Formula & Space group & Functional & Result \\
\hline
potassium aluminum bromide (KAlBr$_6$) & P1 & r2SCAN+rVV10 & conventional cell volume (Z = 1) 268.3 Å³ \\
F5 In2 O1 W1 & I4mm & PET-OMat-S (machine-learned potential) & conventional cell volume 375.3 Å³; number of atoms in the cell 18 \\
zinc-blende HfC & - & PET-OMat-S (machine-learned potential) & conventional cell volume (8 atoms) 127.7 Å³ \\
magnesium tantalum nitride (Mg$_2$TaN$_3$) & C2/m & r²SCAN & conventional cell volume 249.4 Å³; number of formula units Z 4 \\
intermetallic MgPtIn$_4$ & I4/mcm & r2SCAN+rVV10 & conventional cell volume 522.0 Å³; number of atoms in the cell 24 \\
H1 S2 Sc1 & Cmc2$_1$ & r2SCAN+rVV10 & conventional cell volume (Z = 4) 316.2 Å³; volume per atom 19.76 Å³ \\
Lu1 O12 Sb5 Te1 & P1 & MACE-MPA-0+D3(BJ) (machine-learned potential) & conventional cell volume 280.2 Å³; number of atoms in the cell 19; volume per atom 14.75 Å³ \\
SrCoGa4 & Pmma & PBEsol & conventional cell volume 214.9 Å³; number of formula units Z 2 \\
potassium copper niobium selenide (KCu$_2$NbSe$_4$) & Ama2 & MACE-MPA-0 (machine-learned potential) & conventional cell volume (32 atoms) 882.1 Å³; volume per atom 27.57 Å³ \\
Ta2Bi & P4/nmm & r²SCAN & conventional cell volume 137.9 Å³; number of atoms in the cell 6 \\
sodium copper sulfide (NaCu$_5$S$_3$) & P6$_3$22 & r²SCAN & conventional cell volume (18 atoms) 289.6 Å³; volume per atom 16.09 Å³ \\
lead titanium ruthenium oxide (Pb$_2$TiRuO$_6$) & Pmm2 & MACE-MPA-0 (machine-learned potential) & conventional cell volume 128.3 Å³; number of atoms in the cell 10 \\
Au & Fm-3m & PBE0 & conventional cell volume 70.36 Å³; number of atoms in the cell 4; volume per atom 17.59 Å³ \\
Al2 As5 Ga1 In3 P1 & Cm & LAK & conventional cell volume (24 atoms) 626.3 Å³ \\
MgTe & F-43m & TM & conventional cell volume 265.0 Å³; number of formula units Z 4 \\
B2 LaAg & - & PBE & conventional cell volume 56.24 Å³; number of formula units Z 1 \\
C1 Si3 & Imm2 & r²SCAN & conventional cell volume 237.5 Å³; number of atoms in the cell 16 \\
S2 Sb2 Se1 & R$\bar{3}$m & PET-OMat-S+D3(BJ) (machine-learned potential) & conventional cell volume (hexagonal axes) 372.0 Å³; number of formula units Z 3 \\
titanium iron carbide (Ti$_3$Fe$_3$C) & P4/mmm & r²SCAN & conventional cell volume 87.36 Å³; number of atoms in the cell 7 \\
Al1 Ga1 Li2 Se3 Te1 & P1 & r²SCAN & conventional cell volume (16 atoms) 396.7 Å³ \\
lutetium gallium oxide (LuGa$_3$O$_6$) & C2/c & r²SCAN & conventional cell volume 458.8 Å³; number of formula units Z 4 \\
Cs5Lu3Cr2S10 & C2/m & r2SCAN+rVV10 & conventional cell volume (40 atoms) 1018 Å³; volume per atom 25.46 Å³ \\
Cu2 Mg1 O12 Si4 & P$\bar{1}$ & r²SCAN & conventional cell volume (19 atoms) 207.3 Å³; volume per atom 10.91 Å³ \\
nickel silicide (Ni$_5$Si$_2$) & Cccm & r²SCAN & conventional cell volume (28 atoms) 303.2 Å³ \\
nickel bismuth antimonide (Ni$_2$BiSb) & Amm2 & PBEsol & conventional cell volume 138.4 Å³; number of formula units Z 2 \\
S1 Se1 W1 & Pm & PBE+D3(BJ) & conventional cell volume (12 atoms) 223.9 Å³ \\
silver hafnium telluride (Ag$_4$HfTe$_4$) & I$\bar{4}$2m & r2SCAN+rVV10 & conventional cell volume (18 atoms) 552.1 Å³ \\
scandium titanium oxide (Sc$_2$TiO$_5$) & Cmc2$_1$ & r2SCAN+U & conventional cell volume (32 atoms) 400.0 Å³; volume per atom 12.50 Å³ \\
strontium aluminum gallium sulfide (SrAlGaS$_4$) & I222 & HSE12 & conventional cell volume (Z = 2) 330.6 Å³ \\
lutetium tin oxide (Lu$_2$Sn$_2$O$_7$) & Fd$\bar{3}$m & PBEsol & conventional cell volume (Z = 8) 1076 Å³ \\
zirconium titanium hafnium nitride (Zr$_2$TiHfN$_4$) & I4/mmm & r²SCAN & conventional cell volume 182.3 Å³; number of formula units Z 2 \\
Ca2 Cl2 O2 Zn1 & I4/mmm & PET-OMAD-S (machine-learned potential) & conventional cell volume (Z = 2) 224.2 Å³; volume per atom 16.01 Å³ \\